Computed values

hexagonal LaYNi<sub>4</sub>Ga<sub>2</sub> (P-6m2), +3.6% biaxial strain in (0001), no Poisson relaxation
functional: HLE17
density of states within about 0.2 eV of the Fermi level: 0.793 states/eV per atom

Sr4Mn2O7 (P21/c)
functional: r2SCAN+U
bulk modulus: 106 GPa

monoclinic K<sub>3</sub>Na<sub>2</sub>LiTeO<sub>6</sub> (Cc)
functional: r2SCAN
electrons per atom (filled shells, K 3p): 6.0
band centre from the valence band top (filled shells, K 3p): -12.57 eV
electrons per atom (filled shells, Te 5s): 0.7
band centre from the valence band top (filled shells, Te 5s): -8.48 eV
electrons per atom (filled shells, Te 5p): 1.3
band centre from the valence band top (filled shells, Te 5p): -4.42 eV

monoclinic Ag<sub>2</sub>Pd<sub>3</sub>Se<sub>6</sub> (C2/m)
functional: r2SCAN
width of hyperbolic range: 0.00 eV
mean interband ε2 from 800 to 2500 nm: 37